Calculations on Cu2Al in P-3m1 with DFT (PBEsol) yield a unit cell volume of 73.54 Å³, a number of atoms in the cell of 6 and a volume per atom of 12.26 Å³.